orthorhombic perovskite strontium plumbate; r2SCAN with spin–orbit coupling (remark: The undoped crystal's own electrons and holes change the coefficient by 10 μV/K or more up to 10¹⁹ per cm³ at 900 K, and the second set's often at heavier doping and lower temperature too. Those values hang on the gap, and on giving electrons and holes the same relaxation time. r2SCAN usually makes a gap too narrow); intrinsic carrier concentration at 600 K 9.8e+15 cm^-3; intrinsic carrier concentration at 900 K 5e+17 cm^-3
C8H16Au2N8Zn (space group C2/m); r2SCAN with spin–orbit coupling; intrinsic carrier concentration at 900 K 1e+15 cm^-3
CaMgIn₄S₈ (space group R3m, no. 160); r2SCAN with spin–orbit coupling (remark: The undoped crystal's own electrons and holes change the coefficient by 10 μV/K or more up to 10¹⁸ per cm³ at 900 K, and the second set's often at heavier doping and lower temperature too. Those values hang on the gap, and on giving electrons and holes the same relaxation time. r2SCAN usually makes a gap too narrow. HSE06 gives these bands a gap of 1.52 eV); intrinsic carrier concentration at 600 K 1.2e+15 cm^-3; intrinsic carrier concentration at 900 K 9.4e+16 cm^-3
Sr₂CaAsN (space group Imma, no. 74); HSE06 with spin–orbit coupling; intrinsic carrier concentration at 600 K 4.1e+14 cm^-3; intrinsic carrier concentration at 900 K 3.2e+16 cm^-3